First-principles data

| formula | space group | system | experiment | method | result |
|---|---|---|---|---|---|
| monoclinic SrZnCo2F8 | P2/m, #10 | - | - | r2SCAN+U | bulk modulus K 61 GPa |
| tetragonal Li2ZnGeSe4 | I-4, #82 | - | Li2ZnGeSe4 (monoclinic, Pc): band gap 1.86 eV | r2SCAN | calculated minimum direct band gap 2.37 eV |
| tetragonal NaSbTeO6 | P4_2nm, #102 | - | - | r2SCAN+rVV10 | calculated density 5.88 g/cc; cohesive energy 4.07 eV atom⁻¹ |
| Ba3Al2GeSi | C2/m | - | - | PET-OMat-S (machine-learned potential) | heat of formation -0.41 eV atom⁻¹ |
| LaYPtAg | F-43m | - | - | r2SCAN | closest La–Ag contact distance 3.15 Å; closest La–Pt contact distance 3.15 Å; closest Y–Pt contact distance 3.15 Å |
| tetragonal SrBe2N2 | I4/mcm, #140 | C at the N position (C_N) | - | r2SCAN with HSE06 band edges | zero-phonon line for hole capture in charge state -1 1.98 eV; lattice relaxation energy for hole capture by the -1 charge state 0.89 eV; mean phonon energy E_ph for capture of a hole by the -1 charge state 59 meV; lower bound on the Huang–Rhys factor S for hole capture in charge state -1 15.1; classical activation barrier to radiationless hole capture at a centre of charge -1 0.34 eV; peak emission energy E_em for hole capture at charge -1 (if radiative) 1.10 eV |
| monoclinic LiCe2Ag3S6 | C2/m, #12 | - | - | r2SCAN | electric field gradient V_zz at Li 0.022 ×10²¹ V/m²; asymmetry parameter η of the Li EFG tensor 0.89; abs(C_Q) for Li 0.021 MHz; max. NQR freq. (Li) 0.012 MHz |
| tetragonal CrPd14Sn | P4/mmm, #123 | - | - | r2SCAN | closest Cr–Pd contact distance 2.75 Å; NN Pd–Pd separation 2.76 Å; closest Pd–Sn contact distance 2.77 Å |